compound  space group  measured  theory  result
MnTe2  P-3m1  MnTe2 (pyrite, Pa-3): bulk modulus 32.4 GPa  r2SCAN+rVV10  d ln μ/d ln V of the magnetic moment μ 0.51; bulk modulus of elasticity 33.9 GPa
Ga2Se3  C2/m  -  r2SCAN and r2SCAN+rVV10  static dielectric constant 10.7
VMgF6  C2  -  r2SCAN+U  fully spin-polarised energy range at the top of the valence band 2.62 eV; spin splitting between the conduction band edges 0.75 eV
Ga4AuCa  Cmcm  -  DFT (r2SCAN)  Ca-site Vzz 1.87 ×10²¹ V/m²; asymmetry parameter of the electric field gradient at Ca 0.28; size of the Ca NMR quadrupolar coupling CQ 1.84 MHz; highest Ca NQR frequency 0.391 MHz
SnAu4Sr  C2/m  -  DFT (r2SCAN)  reflectance (λ = 450 nm) 53 %; reflectance (λ = 550 nm) 66 %; reflectance (λ = 633 nm) 67 %; reflectance (λ = 650 nm) 67 %
CsTcO4NCl  P212121  -  DFT (r2SCAN)  energy above the ground-state hull 592 meV/atom; cohesive energy 3.87 eV atom⁻¹; density ρ 3.62 g/cm³
AlAg2La2  C2/m  -  DFT (r2SCAN)  Al-site Vzz 1.29 ×10²¹ V/m²; asymmetry parameter of the electric field gradient at Al 0.17; size of the Al NMR quadrupolar coupling CQ 4.59 MHz; highest Al NQR frequency 1.37 MHz
SnRh2Hf2  P4/mbm  -  DFT (r2SCAN)  product of resistivity and electron mean free path along the least favourable axis 36.7 ×10⁻¹⁶ Ω m²
TlRb2Br5  I4mm  -  r2SCAN+rVV10  energy above the ground-state hull 46 meV/atom; cohesive energy 2.71 eV atom⁻¹; density ρ 4.20 g/cm³; energy of formation including the spin-orbit interaction -1.279 eV atom⁻¹
UYK2Te4  P2/m  -  r2SCAN+rVV10  magnetic moment per atom 0.00 μB per atom
In5Ga7  P1  -  DFT (r2SCAN)  In 5s partial density of states at the Fermi level per eV per In atom 0.096; In 5p partial density of states at the Fermi level per eV per In atom 0.26; Ga 4s partial density of states at the Fermi level per eV per Ga atom 0.068; Ga 4p partial density of states at the Fermi level per eV per Ga atom 0.26
Sn4ZnCd3As8  P-4  -  rev-vdW-DF2  E_f -0.12 eV atom⁻¹